Simulation summary

We ran r2SCAN meta-GGA on SrZrSi2O7 (space group C2) and found that its strongest Raman line is 532 cm-1, its strongest Raman line percent of area is 11, its strongest Raman line efficiency is 16 ×10⁻⁹ per cm per sr, its total Raman efficiency is 150 ×10⁻⁹ per cm per sr and its mean electronic permittivity is 3.19.
When Li8N2Se (space group I41md) is calculated with r2SCAN meta-GGA, the strongest Raman line is 596 cm-1, the strongest Raman line percent of area is 20, the strongest Raman line efficiency is 200 ×10⁻⁹ per cm per sr, the total Raman efficiency is 1000 ×10⁻⁹ per cm per sr and the mean electronic permittivity is 4.97.
When β-Li₃O₄Ta (space group C2/c, no. 15) is calculated with r2SCAN meta-GGA, the strongest Raman line is 809 cm-1, the strongest Raman line percent of area is 37, the strongest Raman line efficiency is 160 ×10⁻⁹ per cm per sr, the total Raman efficiency is 430 ×10⁻⁹ per cm per sr and the mean electronic permittivity is 3.57.
When AsPSiZn (space group I2₁2₁2₁, no. 24) is calculated with r2SCAN meta-GGA, the strongest Raman line is 327 cm-1, the strongest Raman line percent of area is 26, the strongest Raman line efficiency is 730 ×10⁻⁹ per cm per sr, the total Raman efficiency is 2800 ×10⁻⁹ per cm per sr and the mean electronic permittivity is 10.18.